Simulation summary

Crystal, Symmetry, System, Functional, Remark, Result
AlTa3(PO4)6, R3, -, r2SCAN, -, shear modulus 49.0 GPa; Young's modulus 125 GPa; Poisson ratio 0.27; density 4.03 g/cm³; hydrostatic bulk modulus 81.2 GPa; universal anisotropy index 1.9
Na2O4Pd3, Immm, -, MACE-MPA-0 (machine-learned potential), -, lowest optical phonon at the zone centre (negative if imaginary) 76.98 cm⁻¹
KO8V3, P2_1/m, at T = 300 K, r2SCAN, -, frequency below which heat is carried (50%) 40 cm-1; frequency below which heat is carried (90%) 352 cm-1
LaPtAs, I41md, -, r2SCAN, -, mean Bader basin volume (La) 21.4 Å³; mean Bader basin volume (Pt) 25.0 Å³; mean Bader basin volume (As) 21.9 Å³
BaLu2O4, Pnma, -, r2SCAN, -, lattice thermal conductivity in its best direction at 300 K by the Boltzmann equation in r2SCAN 10.95 W/(m K)
HfIn2Sc5, Pbam, -, r2SCAN, -, states at the Fermi level per eV per atom of its element (Sc 3d) 0.75; states at the Fermi level per eV per atom of its element (Hf 5d) 0.73; states at the Fermi level per eV per atom of its element (In 5s) 0.010; states at the Fermi level per eV per atom of its element (In 5p) 0.27
CuIn3P2Te2, P-4m2, -, r2SCAN with spin-orbit coupling, -, spin splitting at the valence edge in r2SCAN 0.000 meV; linear coefficient of the valence edge's spin splitting in r2SCAN 0.25 eV Å; share of Rashba's pattern in the valence edge's spins in r2SCAN 0.00 %; spin splitting at the conduction edge in r2SCAN 0.000 meV; linear coefficient of the conduction edge's spin splitting in r2SCAN 0.10 eV Å
AgRhS2, P2_1/m, -, the Wannier-Mott model (on r2SCAN's masses and permittivity), by the Wannier-Mott model, calculated binding energy of the exciton that the optical gap counts 0.02 eV
NpPd7 (110), Fm-3m, -, PBEsol, -, surface energy 1.76 J/m2
Cd4MnPd5, P4/mmm, ferromagnetic configuration, PBEsol, -, volume 16.1 Å³/atom
C26H22N4O10Zn2, P-1, -, r2SCAN+rVV10, -, bulk over shear modulus 2.59; longitudinal sound speed 4.36 km/s; transverse sound speed 2.20 km/s; mean sound speed 2.46 km/s; Debye temperature 345 K; minimum lattice thermal conductivity 1.1 W/(m K)
Ba2Au7Ge, P-4m2, -, r2SCAN, -, wavelength (dip in reflectance) 740 nm; reflectance (dip in reflectance) 53 %